crystal; space group; functional; shortest N–H bond length [Å]; shortest Zn–N bond length [Å]; shortest Sb–S bond length [Å]
ZnSb4(NH3)6S7; P-1, triclinic; r2SCAN+rVV10; 1.02; 2.16; 2.35